PBEsol run on monoclinic InAl2PAs2 (Cm) finished: cell volume = 282.6 Å³, number of formula units Z = 2, volume per atom = 23.55 Å³
PBEsol run on orthorhombic CsRbZnH4 (Cmcm) finished: unit cell volume (Z = 4) = 468.2 Å³
PBEsol run on tetragonal Y2RhPd (I4/mmm) finished: volume of the unit cell = 160.3 Å³, number of formula units Z = 2, volume per atom = 20.04 Å³
HSE06 run on rhombohedral KLu2NbO6 (R3) finished: cell volume (hexagonal axes, Z = 3) = 423.9 Å³, volume per atom = 14.13 Å³
PET-MAD-S 1.6 (machine-learned potential) run on K2HfH6 (P-62m) finished: conventional cell volume = 110.9 Å³, number of atoms in the cell = 9
SevenNet-l3i5 (machine-learned potential) run on monoclinic magnesium metagermanate (MgGeO3) (Cm) finished: unit cell volume (Z = 4) = 226.0 Å³
r²SCAN+rVV10 run on triclinic rubidium tribromoplumbate (RbPbBr3) (P-1) finished: cell volume V = 746.2 Å³, number of formula units Z = 4
rMS-RPBEl run on face-centered cubic iridium finished: unit cell volume = 55.94 Å³, number of atoms in the cell = 4
r2SCAN run on rhombohedral AgTi2TaS6 (R-3) finished: conventional cell volume (hexagonal axes) = 591.6 Å³, number of formula units Z = 3
r2SCAN run on tetragonal B2C (P4/mmm) finished: unit-cell volume = 60.90 Å³, number of atoms in the cell = 6
HSE06 run on L12 ScIr3 finished: conventional cell volume (Z = 1) = 59.59 Å³
r²SCAN+U run on Y2AlCrO6 (P21/c) finished: cell volume V = 211.8 Å³, number of atoms in the cell = 20
PBEsol run on NbCr2C2 (R-3m) finished: unit cell volume (hexagonal axes, Z = 3) = 154.5 Å³
r2SCAN run on trigonal Ga2CO (P3m1) finished: conventional cell volume (Z = 1) = 49.28 Å³
r2SCAN run on rhombohedral Ti2MoCo6Ni3 (R3m) finished: conventional cell volume (hexagonal axes, Z = 3) = 410.0 Å³
PET-OMat-S (machine-learned potential) run on monoclinic PdFe8Pt3 (P2/m) finished: volume of the unit cell = 159.9 Å³, number of formula units Z = 1
r²SCAN+rVV10 run on rhombohedral SiNF7 (R3m) finished: unit cell volume (hexagonal axes) = 428.5 Å³, number of atoms in the cell = 27, volume per atom = 15.87 Å³
r2SCAN run on monoclinic Sc3Ag4Ga2 (C2/m) finished: volume of the conventional unit cell (Z = 2) = 335.9 Å³, volume per atom = 18.66 Å³
PET-MAD-S 1.6 (machine-learned potential) run on orthorhombic Ge5Si (Imm2) finished: unit cell volume (12 atoms) = 268.8 Å³
rev-vdW-DF2 run on MgIn2Se4 (Fd-3m) finished: unit cell volume (Z = 8) = 1474 Å³
PET-OMat-S (machine-learned potential) run on Cu2HgSnS4 (Aem2) finished: unit cell volume = 708.8 Å³, number of formula units Z = 4
r2SCAN run on monoclinic Er2Zr2O7 (C2/m) finished: cell volume V = 356.4 Å³, number of formula units Z = 2, volume per atom = 16.20 Å³
PBE+U run on orthorhombic NaCrGa4O8 (Pmna) finished: conventional cell volume (28 atoms) = 302.4 Å³, volume per atom = 10.80 Å³
PBE run on orthorhombic Ba2Bi2Te (Fmmm) finished: unit-cell volume (Z = 8) = 1601 Å³
r2SCAN run on tetragonal Sc4SiSe3 (I4/mmm) finished: unit cell volume = 327.0 Å³, number of atoms in the cell = 16
PBEsol run on triclinic InGa3PAs3 (P1) (remark: doubtful: it relaxed to a cell whose proportions differ from the given one's by over 8%) finished: cell volume = 186.4 Å³, number of formula units Z = 1
r2SCAN run on CaPt4Bi (F-43m) finished: conventional cell volume = 451.0 Å³, number of atoms in the cell = 24
PBE+D3(BJ) run on monoclinic ZrSnS2Se2 (P2/m) finished: unit cell volume = 142.7 Å³, number of formula units Z = 1, volume per atom = 23.78 Å³
r²SCAN+rVV10 run on triclinic CsKIn2Sb2Te2 (P-1) finished: unit cell volume = 622.6 Å³, number of atoms in the cell = 16
r2SCAN run on trigonal CsLiHgF6 (P-31c) finished: cell volume = 334.6 Å³, number of atoms in the cell = 18
MACE-MPA-0 (machine-learned potential) run on Hf6NbCr2In3 (Cmmm) finished: unit cell volume (Z = 2) = 475.6 Å³
LDA run on Al3Ga2As3Sb2 (R3m) finished: unit-cell volume (hexagonal axes) = 737.6 Å³, number of atoms in the cell = 30